Mg3Ga2P4 in R-3m | DFT-r2SCAN | E_form -0.5 eV atom⁻¹
Mg8Au in I4/mmm | DFT-r2SCAN | per-atom electron population of the occupied Au(5d) states 9.8 | mean energy of the filled gold 5d states measured from the Fermi level -5.07 eV
tetragonal Li4SrMg4 in No. 139 | DFT-r2SCAN | mean atomic volume 25 Å^3/atom
amorphous As50S32P9Sb9 | r²SCAN+rVV10 (remark: a learned potential made the glass) | optical relative permittivity ε_opt 10.7 | static relative permittivity 15.8
orthorhombic Ba2PtH6 in No. 64 | DFT-r2SCAN | V_zz(Ba) 1.50 ×10²¹ V/m² | electric field gradient asymmetry η at the barium nucleus 0.08 | absolute value of eQV_zz/h at the barium nucleus 8.56 MHz | frequency of the uppermost Ba NQR line 4.29 MHz
Hg4SeTe3 in R3m | DFT-r2SCAN | wavenumber of the lowest-lying optical phonon at the Brillouin zone centre (negative if imaginary) 16.39 cm^-1
triclinic C10H12O14Y2 in No. 2, mobile electrons | r²SCAN + spin-orbit coupling (remark: The electrons are so heavy that they may hop rather than move in bands, which the calculation assumes) | Seebeck coefficient at 900 K and a carrier concentration of 1e+18 cm⁻³ -746 uV/K | Seebeck coefficient at 900 K and a carrier concentration of 1e+19 cm⁻³ -548 uV/K | Seebeck coefficient at 900 K and a carrier concentration of 1e+20 cm⁻³ -348 uV/K | Seebeck coefficient at 900 K and a carrier concentration of 1e+21 cm⁻³ -134 uV/K
orthorhombic Cd2Mg3S3Se2 in No. 44 | PET-OMAD-S (machine-learned potential) | mean atomic volume 25 Å^3/atom